First-principles data

crystal  symmetry  system  theory  remark  result
Ba$_{2}$CuO$_{2}$Cl  #166  ε_[0001] = +1%, uniaxial  GGA-PBEsol  -  energy relative to the unstrained cell 0.283 meV/atom; uniaxial stress, positive in tension 0.471 GPa
Tl$_{3}$VO$_{4}$  #186  -  r²SCAN  -  calculated band gap 2.4 eV
Na$_{4}$WO$_{5}$  #2  -  r2SCAN, of the electrons alone, at long wavelengths  -  refractive index 1.784; birefringence 0.089
Bi$_{2}$PtSe$_{2}$S$_{3}$  #164  -  r2SCAN+D4  -  calculated least direct gap 0.75 eV
Y$_{4}$CI$_{5}$  #12  -  r2SCAN+rVV10, from the Fermi surface  -  mean plasma frequency 1.62 eV
Pb2SnF6  I4/mmm  -  r2SCAN+rVV10  -  energy of formation -2.5 eV per atom
Ga$_{2}$YN$_{3}$  #156  -  GW (G₀W₀@PBE)  -  calculated smallest direct gap 2.254 eV
EuB$_{4}$O$_{6}$F$_{2}$  #147  -  r²SCAN  the magnetic order is undecided  largest atomic moment 6.81 μB; magnetisation 0.61 T; lead of parallel spins over the best other order 0.0 meV per magnetic atom
AgSn  I41/amd  -  LDA  -  lowest optical phonon at the zone centre (negative if imaginary) 59.76 cm⁻¹
CsCuTe$_{4}$  #19  -  HSE  -  calculated least direct gap 1.64 eV
graphite (C)  P63/mmc  sheet, 1 layer  rVV10  -  cleavage energy 0.4 J/m²
B3 AlSb  -  neutral point defect V$_{\mathrm{Al}}$, antimony-rich, 32 atoms/cell  LDA  -  defect formation energy 2.5 eV